First-principles data

With r2SCAN+DMFT at 600 K with a fixed double counting, we obtain for CoPd<sub>3</sub>Se<sub>4</sub> (P4<sub>2</sub>/m, no. 84) (double counting: fixed, bands: r2scan, kelvin: 600) a magnetic ions' share of the states at the poorer edge of the gap by DMFT, taken as 0 if there is no gap or a wide band sets it of 0.00 %.

Calculations on Ti3AlN (Pm-3m) with PBEsol+DMFT at 600 K with a fixed double counting yield a magnetic ions' share of the states at the poorer edge of the gap by DMFT, taken as 0 if there is no gap or a wide band sets it of 0.00 %.

Calculations on Sr<sub>4</sub>Tc<sub>5</sub>O<sub>15</sub> (P4/m, no. 83) (double counting: following, bands: r2scan, kelvin: 600) with r2SCAN+DMFT at 600 K yield a magnetic ions' share of the states at the poorer edge of the gap by DMFT, taken as 0 if there is no gap or a wide band sets it of 0.00 %.

With r2SCAN+DMFT at 600 K with a fixed double counting, we obtain for Mn<sub>2</sub>Co<sub>21</sub>B<sub>6</sub> (Fm-3m, no. 225) a magnetic ions' share of the states at the poorer edge of the gap by DMFT, taken as 0 if there is no gap or a wide band sets it of 0.00 % and a mean lasting moment of the Mn atoms by DMFT of 3.29 μB.

Calculations on Ba<sub>3</sub>IrO<sub>5</sub> (Immm, no. 71) with PBEsol+DMFT at 600 K yield a magnetic ions' share of the states at the poorer edge of the gap by DMFT, taken as 0 if there is no gap or a wide band sets it of 0.00 %.

Calculations on Ca<sub>2</sub>Fe<sub>3</sub>RuSi<sub>4</sub> (P1, no. 1) (double counting: fixed, bands: r2scan, kelvin: 600) with r2SCAN+DMFT at 600 K with a fixed double counting yield a magnetic ions' share of the states at the poorer edge of the gap by DMFT, taken as 0 if there is no gap or a wide band sets it of 0.00 %.

With r2SCAN+DMFT at 600 K, we obtain for α-nickel(II) molybdate a magnetic ions' share of the states at the poorer edge of the gap by DMFT, taken as 0 if there is no gap or a wide band sets it of 4 %.

With r2SCAN+DMFT at 600 K with J = 0.9 eV and a fixed double counting, we obtain for TiCrMnC (P4/nmm, no. 129) (j: 0.9, double counting: fixed, bands: r2scan, kelvin: 600) a magnetic ions' share of the states at the poorer edge of the gap by DMFT, taken as 0 if there is no gap or a wide band sets it of 0.00 %.

With PBEsol+DMFT at 600 K, we obtain for Ba<sub>3</sub>VO<sub>5</sub> (I4/mcm, no. 140) a magnetic ions' share of the states at the poorer edge of the gap by DMFT, taken as 0 if there is no gap or a wide band sets it of 74 %.

Calculations on pyrochlore Gd<sub>2</sub>Mo<sub>2</sub>O<sub>7</sub> (u: 3.8, j: 0.2, double counting: following, bands: r2scan, kelvin: 600) with r2SCAN+DMFT at 600 K with U = 3.8 eV and J = 0.2 eV yield a magnetic ions' share of the states at the poorer edge of the gap by DMFT, taken as 0 if there is no gap or a wide band sets it of 0.00 %.

Calculations on Na<sub>2</sub>CuCoSe<sub>2</sub> (Pmma, no. 51) (double counting: fixed, bands: r2scan, kelvin: 600) with r2SCAN+DMFT at 600 K with no U on the anions and a fixed double counting yield a magnetic ions' share of the states at the poorer edge of the gap by DMFT, taken as 0 if there is no gap or a wide band sets it of 53 %.

Calculations on Mn<sub>2</sub>Fe<sub>5</sub>Al (P4/mmm, no. 123) (double counting: fixed, bands: pbesol, kelvin: 600) with PBEsol+DMFT at 600 K with a fixed double counting yield a magnetic ions' share of the states at the poorer edge of the gap by DMFT, taken as 0 if there is no gap or a wide band sets it of 0.00 % and a mean lasting moment of the Mn atoms by DMFT of 2.28 μB.